Computed values

r²SCAN+rVV10 gives orthorhombic RaGdCuSe₃ (Cmcm) a Gd-site μ_spin magnitude (incl. SOC) of 6.94 μ_B.

HSE06 hybrid DFT predicts that the (010) face of wurtzite-kesterite Cu₂ZnSiS₄ (CuZnS₂-terminated, with SiS beneath, from the bulk band edges) has a surface ionisation energy of 6.1 eV.

r2SCAN meta-GGA gives monoclinic CaPd₂Sn₂ (C2/m) a volume-normalized absorption cross section of a small nanosphere in water (400–700 nm) of 25 μm²/μm³ and a volume-normalized absorption cross section of a small nanosphere in water (700–1350 nm) of 6.2 μm²/μm³.

r2SCAN meta-GGA predicts that tetragonal CoPtGa₂ (P4/mmm) has a DOS at EF with SOC of 0.33 per eV per atom.

r2SCAN meta-GGA predicts that Sc3Mg3Pd2Au (P-62m) has a calculated band gap of 0.0 eV.

r2SCAN meta-GGA predicts that rhombohedral MgAl₁₀O₁₆ (R3m) (remark: signs depend on the cell's orientation) has a piezoelectric coefficient d15 of 1.1 pC/N, a piezoelectric coefficient d22 of 0.6 pC/N, a piezoelectric coefficient d31 of 0.3 pC/N and a piezoelectric coefficient d33 of -0.6 pC/N.

r2SCAN meta-GGA predicts that crystalline Ta3W on amorphous ZrO2 (remark: a learned potential made the glass; this method failed its lab check) has an effective work function of 3.616 eV.

r²SCAN+rVV10 and r²SCAN predicts that orthorhombic Bi₃AlS₆ (Cmc2₁) has a C11 of 98.4 GPa, a C12 of 31.7 GPa, a C13 of 57.6 GPa, a C22 of 88.1 GPa, a C23 of 45.8 GPa and a C33 of 106 GPa.

r²SCAN+U predicts that monoclinic Rb₃AcPu₂O₉ (C2) has a distance between the nearest plutonium and oxygen atoms of 1.93 Å, a distance between the nearest actinium and oxygen atoms of 2.37 Å and a distance between the nearest rubidium and oxygen atoms of 3.02 Å.

r2SCAN meta-GGA predicts that orthorhombic Pd₆Pt₂Sb (Immm) has a nearest-neighbour spacing d(Pd–Pd) of 2.70 Å and a distance between the nearest platinum and antimony atoms of 2.70 Å.

BEEF-vdW gives orthorhombic Ba₂Zn₄AlGaIn₂ (Amm2) a formation enthalpy of -0.3 eV per atom.

HSE06 + spin-orbit coupling predicts that conduction electrons in tetragonal SrZnAsF (P4/nmm) has a 600 K Seebeck coefficient when doped to 1e+18 carriers per cubic centimeter of -464 uV/K, a 600 K Seebeck coefficient when doped to 1e+19 carriers per cubic centimeter of -271 uV/K and a 600 K Seebeck coefficient when doped to 1e+20 carriers per cubic centimeter of -103 uV/K.